DFT results

At the r2SCAN and r2SCAN+rVV10 level, AsAuSe (Pca21) shows a total (electronic + ionic) dielectric constant of 18.
At the r2SCAN and r2SCAN+rVV10 level, Ag2BaS3SnTe (P1) shows a total (electronic + ionic) dielectric constant of 16.
At the r2SCAN+D3(BJ) level, barium fluosilicate (Fm-3m) (biaxial ε_∥ = +4.5%, (001) plane) shows a total (electronic + ionic) dielectric constant of 6.
According to r2SCAN meta-GGA, lead metaarsenite (P21/c) has a total (electronic + ionic) dielectric constant of 10.
At the r2SCAN and r2SCAN+rVV10 level, SrCaMgAsP (Cmc21) shows a total (electronic + ionic) dielectric constant of 14.
According to r2SCAN meta-GGA, Cu2HfSTe2 (C2/m) has a total (electronic + ionic) dielectric constant of 14.
According to r2SCAN meta-GGA, Ti2Ge5C7 (R3m) (+1.2% biaxial strain in the (0001) plane) has a total (electronic + ionic) dielectric constant of 15.
According to r2SCAN+U and HSE06, MgNiFe4O8 (R3m) has a total (electronic + ionic) dielectric constant of 14.
According to r2SCAN meta-GGA, Pr2O2S (P-3m1) has a total (electronic + ionic) dielectric constant of 14.
At the r2SCAN+U and HSE06 level, As2FeO8Sc (I-4m2) shows a total (electronic + ionic) dielectric constant of 19.
At the r2SCAN+U and HSE06 level, CrHPO3·2H2O (P212121) shows a total (electronic + ionic) dielectric constant of 5.
At the r2SCAN meta-GGA level, marcasite-type ruthenium diarsenide (Pnnm) shows a total (electronic + ionic) dielectric constant of 32.